C2H6N10O2 [P-1] (-1% biaxial strain in the (001) plane) was studied in HSE06+D3, where its largest O–ligand distance in the first coordination shell equals 1.303 angstrom and its out-of-plane strain normal to (001) equals 0.232 %.
Within r2SCAN, Cs₂LiAl₃F₁₂ [R3̄m] (300 K) is found to have a cubic anharmonic force as a percentage of the harmonic force at classical thermal displacements of 16, a percent of heat-carrying phonon scattering due to four-phonon processes of 18 and a percentage of κ_lat carried by phonon coherences of 26.
BaBiO(BO₃) [Pnma] was studied in r2SCAN, where its mean Bader basin volume V_Bader of Ba equals 23.5 Å^3, its mean Bader basin volume V_Bader of Bi equals 21.7 Å^3, its mean Bader basin volume V_Bader of B equals 1.6 Å^3 and its mean Bader basin volume V_Bader of O equals 15.3 Å^3.
Within r²SCAN+U, Mn₂Fe₃Ti(PO₄)₆ [P1] is found to have an E_hull of 27 meV atom⁻¹ and a theoretical density of 3.40 g cm⁻³.
CsAmS₂ [R3̄m] was studied in r²SCAN+rVV10, where its reflectance at a wavelength of 450 nm equals 17 %, its reflectance at a wavelength of 550 nm equals 21 %, its reflectance at a wavelength of 633 nm equals 20 % and its reflectance at a wavelength of 650 nm equals 20 %.
Sc₄RuCu [P4/mmm] was studied in r2SCAN, where its color coordinate L* equals 72, its CIE a* equals 6, its yellowness (b*) equals 6 and its C* (CIELAB color) equals 9.
MoRu₂ [Cmcm] was studied in PBEsol, where its lowest q = 0 optical phonon frequency ν_opt (minus sign if imaginary) equals 110.5 cm⁻¹.
Within TM, HfNi₆Sb [P4/mmm] is found to have a calculated energy gap of 0.00 eV.
Within r²SCAN with HSE06 band edges, a nitrogen-for-oxygen substitution in YOF [P2₁/c] is found to have a (3+/2+) thermodynamic transition level above the valence band edge of 0.94 eV, a (3+/2+) thermodynamic transition level below the conduction band edge of 5.72 eV, a (2+/0) thermodynamic transition level above the valence band edge of 1.81 eV, a (2+/0) thermodynamic transition level below the conduction band edge of 4.85 eV, a (0/−) thermodynamic transition level above the valence band edge of 2.52 eV and a (0/−) thermodynamic transition level below the conduction band edge of 4.14 eV.
Within LDA, the (110) face of ferroelectric orthorhombic HfO₂ (3.6 Å thick) (remark: doubtful: it includes the strain energy of another functional's geometry) is found to have a surface energy of 1.52 J/m2.
Within PBEsol, fcc Cr is found to have an electronic density of states near the Fermi level (within about 0.2 eV) of 1.815 states/eV per atom, a Fermi-surface average of vF of 3.302 10⁵ m/s and a total energy with respect to the body-centered cubic phase of 410.7 meV atom⁻¹.
Within r²SCAN+rVV10, Tl₃Ce₃VSe₈ [R3̄m] is found to have a current spin polarisation P of 100 %.
Within HSE06, the (10-10) surface of 6H-SiC [P63mc] (ending in half a plane of SiC over SiC, from the bulk band edges) is found to have an E_vac − E_CBM of 3.25 eV. In the lab, SiC (6H, P63mc) shows a surface electron affinity of 3.7 eV (300 K).
Within HSE06, SbInSeTe₂ [R3m] is found to have a calculated minimum direct energy gap of 0.579 eV.
La₇Sn₃ [C2/m] was studied in r2SCAN, where its ε2^inter(0.5 eV) equals 74, its ε2^inter(0.75 eV) equals 47, its ε2^inter(1 eV) equals 31, its ε2^inter(1.25 eV) equals 26, its ε2^inter(1.5 eV) equals 24 and its ε2^inter(2 eV) equals 21.
Within PBEsol+U+V (U and V by linear response), Mg₈Mo₁₆O₃₁N [P1] (element: Mo) is found to have a maximum atomic moment m_max within PBEsol+U+V of 1.73 μ_B.
Within r2SCAN, Y2Pd3Ag2 [C2/m] is found to have an Y 4d electron count per atom (filled states) of 1.9, a band center ε_4d − EF of occupied Y states of -2.60 eV, a Pd 4d electron count per atom (filled states) of 9.4, a band center ε_4d − EF of occupied Pd states of -3.04 eV, an Ag 4d electron count per atom (filled states) of 9.8 and a band center ε_4d − EF of occupied Ag states of -4.95 eV.
Within r²SCAN with HSE06 band edges, a carbon-for-nitrogen substitution in Ca₂NF [Fd3̄m] (in the growth environment that most promotes this defect) (remark: further charges may be stable) is found to have an energy of formation for net charge 0 with the electron chemical potential at the VBM of 2.03 eV and an energy of formation for net charge -1 with the electron chemical potential at the VBM of 4.12 eV.
Within HSE06, Ba₂Zn₂SnGe [P6̄m2] is found to have a calculated band gap including spin-orbit coupling of 0.00 eV.
Within WC+SOC, TiRhPtAu [Pmmm] (with the lattice vectors of ZrRhPtAu) is found to have a Fermi-surface average of vF of 2.146 10⁵ m/s.
LiBO₂ [P2₁/c] was studied in r2SCAN, where its ΔHf equals -2.54 eV/atom. Experiment gives it a formation enthalpy of -1032.2 kJ/mol, or -2.6745 eV/atom (298.15 K).
Within r2SCAN, TaNbSi2C4 [P3m1] is found to have an ab-plane electron-phonon resistivity at 300 K of 108.8 uOhm cm, a 300 K lattice-scattering resistivity along c of 96.64 uOhm cm, an e-ph coupling constant of 0.813 and a mean free path of electrons at 300 K of 2.723 nm.
Sr₄PdAg₃ [Pmm2] was studied in r2SCAN, where its Drude plasma frequency equals 3.80 eV, its rms Fermi velocity ⟨v_F²⟩^(1/2) equals 5.82 ×10⁵ m/s, its resistivity–mean free path product (ρλ) equals 20.9 ×10⁻¹⁶ Ω m², its minimum plasma energy ħω_p equals 2.96 eV, its largest principal plasma frequency equals 4.63 eV and its resistivity–mean free path product along the best axis equals 14.6 ×10⁻¹⁶ Ω m².
Within PBEsol, AgVF₆ [C2/m] (uniaxially strained by +1% along [010]) is found to have a largest F–ligand distance in the first coordination shell of 1.794 angstrom and a mean ε_trans of -0.533 %.